Simulation summary

formula, symmetry, theory, result
cubic NbVBr₆, Fm3̄m, GGA-PBEsol, volume of the unit cell (32 atoms) 1047 Å³
CsNaMgPb, Ama2, PET-MAD-S 1.6 (machine-learned potential), volume of the unit cell 681.4 Å³; number of atoms in the cell 16
Mg2Zn4Ga5, Immm, r²SCAN, volume of the unit cell (Z = 2) 378.6 Å³; volume per atom 17.21 Å³
rhombohedral Mg₂LaCo₉, R3̄m, PET-OMat-S (machine-learned potential), volume of the unit cell (hexagonal axes) 500.1 Å³; number of atoms in the cell 36
tetragonal Sr₂ZrSnO₆, I4/m, MACE-MPA-0 (machine-learned potential), volume of the unit cell 280.7 Å³; number of formula units Z 2; volume per atom 14.04 Å³
monoclinic Y₃CSe, C2/c, r²SCAN, volume of the unit cell (Z = 8) 950.8 Å³
tetragonal Hf₂IrCuSn₂, I4̄2d, HSE, volume of the unit cell 489.6 Å³; number of atoms in the cell 24
Cd2ZnS2Te, Imm2, PET-OMAD-S (machine-learned potential), volume of the unit cell (12 atoms) 308.2 Å³; volume per atom 25.68 Å³
hexagonal AuAlS₂, P6₃/mmc, B3LYP, volume of the unit cell (8 atoms) 162.9 Å³; volume per atom 20.36 Å³
cubic Ba₂PSbS₆, Fm3̄m, DFT-LDA, volume of the unit cell (Z = 4) 900.2 Å³
triclinic Ti₅V₃O₁₆, P1, GGA-PBEsol, volume of the unit cell 248.9 Å³; number of formula units Z 1
rhombohedral HfZrSnS₆, R3, HSE06+D3, "volume of the unit cell (hexagonal axes, 27 atoms) 630.6 Å³"